DFT results

* magnesium gallium selenide (MgGa₂Se₄) (R-3m): rev-vdW-DF2 unit cell volume (hexagonal axes, Z = 3) 515.8 Å³
* TaW₆Ru (P4/mmm): DFT-PBEsol volume of the conventional unit cell (8 atoms) 125.2 Å³
* Ga₂BAs₃ (P3m1): DFT-r2SCAN volume of the conventional unit cell 118.5 Å³, number of atoms in the cell 6, volume per atom 19.74 Å³
* ZnBeGe₂N₄ (I-4): B3LYP conventional cell volume 167.8 Å³, number of formula units Z 2
* ScInN2 (P-4m2): PET-OMat-S+D3(BJ) (machine-learned potential) unit cell volume 60.11 Å³, number of atoms in the cell 4, volume per atom 15.03 Å³
* Cs2SnCl2I4 (I4/mmm): DFT-PBE conventional cell volume (18 atoms) 780.2 Å³, volume per atom 43.34 Å³
* CdZnSnO₄ (Pmma): DFT-PBEsol volume of the unit cell 180.4 Å³, number of formula units Z 2
* B1 ytterbium arsenide: r2SCAN+D4 conventional cell volume 190.6 Å³, number of atoms in the cell 8
* rubidium tin trichloride (RbSnCl₃) (P2₁): r2SCAN+rVV10 unit cell volume (20 atoms) 596.0 Å³
* rock-salt indium(III) nitride (Fm-3m): DFT-r2SCAN unit cell volume 101.3 Å³, number of formula units Z 4
* C₆H₄Br₂O₂Se (Pc): rVV10 volume of the unit cell 407.6 Å³, number of formula units Z 2
* MgGaAlSeS₂Te (P1): DFT (LDA) unit cell volume (Z = 1) 169.2 Å³
* Cd₆Se₅S (P31m): PET-OMat-S+D3(BJ) (machine-learned potential) volume of the unit cell 337.2 Å³, number of formula units Z 1
* YLu₂Sc₃Pd₆ (Immm): DFT-PBEsol cell volume 448.8 Å³, number of formula units Z 2, volume per atom 18.70 Å³
* Ta₂CrMn₈Al (Cm): DFT-r2SCAN volume of the conventional unit cell 336.0 Å³, number of atoms in the cell 24, volume per atom 14.00 Å³
* Ba2BiSbO6 (C2/m): DFT (LDA) unit-cell volume (20 atoms) 308.4 Å³, volume per atom 15.42 Å³